Simulation summary

Boltzmann equation in r²SCAN predicts that Cs₄B₆Bi₅Sb₆ (R3) has a mode-averaged phonon linewidth normalized by frequency at 300 K with the r2SCAN meta-GGA of 3.9 %.